{"compound": "AgBi2Sr", "space_group": "No. 139", "method": "r2SCAN+rVV10", "elastic constant C11 [GPa]": 74.3, "elastic constant C12 [GPa]": 34.8, "elastic constant C13 [GPa]": 31.4, "elastic constant C33 [GPa]": 42.2, "elastic constant C44 [GPa]": 14.9, "elastic constant C66 [GPa]": 29.6}